Computed values

| formula | symmetry | method | remark | result |
|---|---|---|---|---|
| Cu(C₄H₄N₂)(SCN) | P2₁, no. 4 | r2SCAN + SOC | - | ratio of electrical conductivity to relaxation time along the highest-conductivity axis at 900 K without doping 0.0046 ×10¹⁸ per Ω m s; undoped electrical conductivity over relaxation time along the second principal axis at 900 K 0.0018 ×10¹⁸ per Ω m s |
| C14 HfAl₂ | P6₃/mmc, no. 194 | HSE06 + SOC | - | relaxation-time-normalized electrical conductivity of the undoped crystal parallel to the a axis at room temperature 70 ×10¹⁸ per Ω m s; relaxation-time-normalized electrical conductivity of the undoped crystal parallel to the a axis at 600 K 89 ×10¹⁸ per Ω m s; relaxation-time-normalized electrical conductivity of the undoped crystal parallel to the a axis at 900 K 110 ×10¹⁸ per Ω m s; intrinsic c-axis conductivity normalised by the relaxation time τ at room temperature 100 ×10¹⁸ per Ω m s; intrinsic c-axis conductivity normalised by the relaxation time τ at 600 K 110 ×10¹⁸ per Ω m s; intrinsic c-axis conductivity normalised by the relaxation time τ at 900 K 130 ×10¹⁸ per Ω m s |
| Bi2OS2 | Cmc21 | HSE06 + SOC | - | σ/τ at zero doping and T = 900 K 0.0017 ×10¹⁸ per Ω m s |
| KCuZrSe3 | Cmcm | r2SCAN + SOC | The undoped crystal's own electrons and holes change the coefficient by 10 μV/K or more up to 10¹⁹ per cm³ at 600 K and up to 10¹⁹ at 900 K, and the second set's often at heavier doping and lower temperature too. Those values hang on the gap, and on giving electrons and holes the same relaxation time. r2SCAN usually makes a gap too narrow. HSE06 gives these bands a gap of 0.96 eV | relaxation-time-normalized electrical conductivity of the undoped crystal parallel to the a axis at room temperature 0.00081 ×10¹⁸ per Ω m s; relaxation-time-normalized electrical conductivity of the undoped crystal parallel to the a axis at 600 K 0.25 ×10¹⁸ per Ω m s; relaxation-time-normalized electrical conductivity of the undoped crystal parallel to the a axis at 900 K 2.0 ×10¹⁸ per Ω m s; σ_bb/τ at zero doping and T = 300 K 2.7e-05 ×10¹⁸ per Ω m s; σ_bb/τ at zero doping and T = 600 K 0.0043 ×10¹⁸ per Ω m s; σ_bb/τ at zero doping and T = 900 K 0.024 ×10¹⁸ per Ω m s |
| SrSiP₂ | I-42d, no. 122 | r2SCAN + SOC | - | σ/τ at zero doping and T = 900 K 0.00051 ×10¹⁸ per Ω m s |
| thallium bismuth sulfide | R-3m, no. 166 | HSE06 + SOC | - | σ/τ at zero doping and T = 300 K 0.0025 ×10¹⁸ per Ω m s; σ/τ at zero doping and T = 600 K 0.097 ×10¹⁸ per Ω m s; σ/τ at zero doping and T = 900 K 0.49 ×10¹⁸ per Ω m s |
| Ca2ZnP2 | Cmc21 | HSE06 + SOC | - | σ/τ at zero doping and T = 900 K 0.00016 ×10¹⁸ per Ω m s |
| Y₃Ag₃TeS₈ | R-3m, no. 166 | r2SCAN + SOC | - | σ/τ at zero doping and T = 900 K 0.00070 ×10¹⁸ per Ω m s |
| Hg₂CdSe₂S | Cmc2₁, no. 36 | r2SCAN + SOC | The undoped crystal's own electrons and holes change the coefficient by 10 μV/K or more up to 10¹⁹ per cm³ at 300 K, up to 10¹⁹ at 600 K and up to 10²⁰ at 900 K, and the second set's often at heavier doping and lower temperature too. Those values, of which some even have their sign reversed, hang on the gap, and on giving electrons and holes the same relaxation time. r2SCAN usually makes a gap too narrow. HSE06 gives these bands a gap of 0.54 eV | σ/τ at zero doping and T = 300 K 0.18 ×10¹⁸ per Ω m s; σ/τ at zero doping and T = 600 K 0.83 ×10¹⁸ per Ω m s; σ/τ at zero doping and T = 900 K 1.8 ×10¹⁸ per Ω m s |
| silver ditungstate | P-1, no. 2 | r2SCAN + SOC | - | ratio of electrical conductivity to relaxation time along the highest-conductivity axis at 900 K without doping 0.00065 ×10¹⁸ per Ω m s; undoped electrical conductivity over relaxation time along the second principal axis at 900 K 9.8e-05 ×10¹⁸ per Ω m s; undoped σ/τ along the least conducting axis at 900 K 5.7e-05 ×10¹⁸ per Ω m s |
| PtOF₂ | Pca2₁, no. 29 | r2SCAN + SOC | The undoped crystal's own electrons and holes change the coefficient by 10 μV/K or more up to 10¹⁸ per cm³ at 600 K and up to 10²⁰ at 900 K, and the second set's often at heavier doping and lower temperature too. Those values, of which some even have their sign reversed, hang on the gap, and on giving electrons and holes the same relaxation time. r2SCAN usually makes a gap too narrow. HSE06 gives these bands a gap of 2.24 eV; The holes are so heavy that they may hop rather than move in bands, which the calculation assumes | relaxation-time-normalized electrical conductivity of the undoped crystal parallel to the a axis at 600 K 0.0032 ×10¹⁸ per Ω m s; relaxation-time-normalized electrical conductivity of the undoped crystal parallel to the a axis at 900 K 0.083 ×10¹⁸ per Ω m s; σ_bb/τ at zero doping and T = 600 K 0.00067 ×10¹⁸ per Ω m s; σ_bb/τ at zero doping and T = 900 K 0.013 ×10¹⁸ per Ω m s; intrinsic c-axis conductivity normalised by the relaxation time τ at 600 K 0.0032 ×10¹⁸ per Ω m s; intrinsic c-axis conductivity normalised by the relaxation time τ at 900 K 0.083 ×10¹⁸ per Ω m s |
| YSc₅N₆ | C2/m, no. 12 | r2SCAN + SOC | The undoped crystal's own electrons and holes change the coefficient by 10 μV/K or more up to 10¹⁹ per cm³ at 600 K and up to 10²⁰ at 900 K, and the second set's often at heavier doping and lower temperature too. Those values, of which some even have their sign reversed, hang on the gap, and on giving electrons and holes the same relaxation time. r2SCAN usually makes a gap too narrow. HSE06 gives these bands a gap of 0.94 eV | σ/τ at zero doping and T = 300 K 0.0021 ×10¹⁸ per Ω m s; σ/τ at zero doping and T = 600 K 0.23 ×10¹⁸ per Ω m s; σ/τ at zero doping and T = 900 K 1.4 ×10¹⁸ per Ω m s |
| TaRhSn | F-43m | HSE06 + SOC | - | σ/τ at zero doping and T = 900 K 0.0017 ×10¹⁸ per Ω m s |
| Cu₂MoO₄ | Fddd, no. 70 | r2SCAN + SOC | - | relaxation-time-normalized electrical conductivity of the undoped crystal parallel to the a axis at 900 K 0.00054 ×10¹⁸ per Ω m s; σ_bb/τ at zero doping and T = 900 K 0.00055 ×10¹⁸ per Ω m s; intrinsic c-axis conductivity normalised by the relaxation time τ at 900 K 0.00063 ×10¹⁸ per Ω m s |
| C₅H₅N₂NaO₄ | P-1, no. 2 | r2SCAN + SOC | - | ratio of electrical conductivity to relaxation time along the highest-conductivity axis at 900 K without doping 8.6e-05 ×10¹⁸ per Ω m s; undoped electrical conductivity over relaxation time along the second principal axis at 900 K 1.5e-05 ×10¹⁸ per Ω m s; undoped σ/τ along the least conducting axis at 900 K 2e-06 ×10¹⁸ per Ω m s |
| BiTeSe | C2/m, no. 12 | HSE06 + SOC | - | ratio of electrical conductivity to relaxation time along the highest-conductivity axis at room temperature without doping 0.58 ×10¹⁸ per Ω m s; ratio of electrical conductivity to relaxation time along the highest-conductivity axis at 600 K without doping 2.4 ×10¹⁸ per Ω m s; ratio of electrical conductivity to relaxation time along the highest-conductivity axis at 900 K without doping 5.8 ×10¹⁸ per Ω m s; undoped electrical conductivity over relaxation time along the second principal axis at room temperature 0.32 ×10¹⁸ per Ω m s; undoped electrical conductivity over relaxation time along the second principal axis at 600 K 1.8 ×10¹⁸ per Ω m s; undoped electrical conductivity over relaxation time along the second principal axis at 900 K 5.4 ×10¹⁸ per Ω m s |
| Zn₂Si₂As₃P | C2, no. 5 | r2SCAN + SOC | - | ratio of electrical conductivity to relaxation time along the highest-conductivity axis at 900 K without doping 0.0017 ×10¹⁸ per Ω m s; undoped electrical conductivity over relaxation time along the second principal axis at 900 K 0.0016 ×10¹⁸ per Ω m s; undoped σ/τ along the least conducting axis at 900 K 0.0015 ×10¹⁸ per Ω m s |
| scandium(III) sulfide | C2/c, no. 15 | HSE06 + SOC | - | ratio of electrical conductivity to relaxation time along the highest-conductivity axis at 900 K without doping 5e-05 ×10¹⁸ per Ω m s; undoped electrical conductivity over relaxation time along the second principal axis at 900 K 3.5e-05 ×10¹⁸ per Ω m s; undoped σ/τ along the least conducting axis at 900 K 3e-05 ×10¹⁸ per Ω m s |
| HgZnTe₂ | Cm, no. 8 | r2SCAN + SOC | The undoped crystal's own electrons and holes change the coefficient by 10 μV/K or more up to 10¹⁸ per cm³ at 600 K and up to 10¹⁹ at 900 K, and the second set's often at heavier doping and lower temperature too. Those values, of which some even have their sign reversed, hang on the gap, and on giving electrons and holes the same relaxation time. r2SCAN usually makes a gap too narrow. HSE06 gives these bands a gap of 0.72 eV | σ/τ at zero doping and T = 300 K 0.0016 ×10¹⁸ per Ω m s; σ/τ at zero doping and T = 600 K 0.10 ×10¹⁸ per Ω m s; σ/τ at zero doping and T = 900 K 0.48 ×10¹⁸ per Ω m s |
| barium hexaboride | Pm-3m, no. 221 | HSE06 + SOC | - | σ/τ at zero doping and T = 300 K 0.0016 ×10¹⁸ per Ω m s; σ/τ at zero doping and T = 600 K 0.20 ×10¹⁸ per Ω m s; σ/τ at zero doping and T = 900 K 1.3 ×10¹⁸ per Ω m s |
| YScO₂Te | P2₁/m, no. 11 | HSE06 + SOC | - | σ/τ at zero doping and T = 900 K 4.9e-05 ×10¹⁸ per Ω m s |
| AgGaGeSe₄ | I-4, no. 82 | r2SCAN + SOC | - | relaxation-time-normalized electrical conductivity of the undoped crystal parallel to the a axis at 900 K 0.00051 ×10¹⁸ per Ω m s; intrinsic c-axis conductivity normalised by the relaxation time τ at 900 K 0.00026 ×10¹⁸ per Ω m s |
| HoPtSb | F-43m, no. 216 | HSE06 | - | σ/τ at zero doping and T = 600 K 0.0043 ×10¹⁸ per Ω m s; σ/τ at zero doping and T = 900 K 0.11 ×10¹⁸ per Ω m s |